Calculations on MoZn in I4/mmm, No. 139 (-2% biaxial strain in the (100) plane) with r²SCAN yield a D(E) averaged from about 0.2 eV below to about 0.2 eV above EF of 0.340 states/eV per atom, a ΔE vs. the undeformed cell of 13.03 meV atom⁻¹ and an average in-plane normal stress (+ tensile, − compressive) of -7.289 GPa. With r²SCAN, we obtain for TiAgB in Cmcm a D(E) averaged from about 0.2 eV below to about 0.2 eV above EF of 0.396 states/eV per atom. Calculations on Nb4W in I4/m, No. 87 with WC yield a D(E) averaged from about 0.2 eV below to about 0.2 eV above EF of 1.179 states/eV per atom. Calculations on C49 HfSi2 in Cmcm (+0.5% biaxial strain in the (010) plane) with GGA-PBEsol yield a D(E) averaged from about 0.2 eV below to about 0.2 eV above EF of 0.236 states/eV per atom, a ΔE vs. the undeformed cell of 0.765 meV atom⁻¹ and an average in-plane normal stress (+ tensile, − compressive) of 1.521 GPa.